ensemble Monte Carlo (on r2SCAN's valleys corrected by HSE06) predicts that Zn2TaN3 (Cmc21) has a drop in electron drift velocity from its peak to its value at twice the peak field of 7 %, a maximum electron drift velocity of 1.27 10⁷ cm/s, an applied field needed to bring electrons to 90% of their highest drift velocity of 270 kV/cm, a μ_e along the field (Monte Carlo) of 130 cm² V⁻¹ s⁻¹, an ensemble-averaged electron energy at a field strength of 300 kV/cm of 0.099 eV and an electron ⟨v⟩ over the first 50 nm travelled at F = 300 kV/cm of 1.17 10⁷ cm/s.